{"compound": "zinc-blende SiGe", "space_group": "F-43m", "system": "+1.5% uniaxial strain along [110]", "method": "DD-r2SCANH", "calculated E_g (direct) [eV]": 2.282}